Simulation summary

Sc₂MgGa [P4/mmm] / r2SCAN / elastic stiffness C11: 92.6 GPa / elastic stiffness C12: 56.0 GPa / elastic stiffness C13: 54.0 GPa / elastic stiffness C33: 78.1 GPa / elastic stiffness C44: 70.9 GPa / elastic stiffness C66: 61.8 GPa
C3H9ClN4O7 [P-1] / r2SCAN+rVV10 / elastic stiffness C11: 33.6 GPa / elastic stiffness C12: 11.5 GPa / elastic stiffness C13: 10.5 GPa / elastic stiffness C22: 51.7 GPa / elastic stiffness C23: 10.3 GPa / elastic stiffness C33: 22.4 GPa
Cr₃(P₂O₇)₂ [P-1] / r2SCAN+U / elastic stiffness C44: 81.7 GPa / elastic stiffness C55: 63.6 GPa / elastic stiffness C66: 81.2 GPa / elastic stiffness C14: -3.7 GPa / elastic stiffness C15: 4.3 GPa / elastic stiffness C16: -12.3 GPa
MnFePd6 [P4/mmm] / r2SCAN / elastic stiffness C11: 228 GPa / elastic stiffness C12: 149 GPa / elastic stiffness C13: 148 GPa / elastic stiffness C33: 230 GPa / elastic stiffness C44: 93.7 GPa / elastic stiffness C66: 93.2 GPa
Nb₂Pt₃S₈ [Pbam] / r2SCAN / elastic stiffness C11: 40.4 GPa / elastic stiffness C12: 15.9 GPa / elastic stiffness C13: 11.5 GPa / elastic stiffness C22: 57.8 GPa / elastic stiffness C23: 14.7 GPa / elastic stiffness C33: 165 GPa
Ca4IrGa12 [Im-3m] / r2SCAN / elastic stiffness C11: 111 GPa / elastic stiffness C12: 44.8 GPa / elastic stiffness C44: 30.4 GPa
Zr₅CS₅ [C2/m] / r2SCAN / elastic stiffness C44: 47.8 GPa / elastic stiffness C55: 82.6 GPa / elastic stiffness C66: 50.0 GPa / elastic stiffness C15: -29.9 GPa / elastic stiffness C25: 1.9 GPa / elastic stiffness C35: 15.3 GPa
RhRuTe₄ [P2₁/c] / r2SCAN / elastic stiffness C46: -3.1 GPa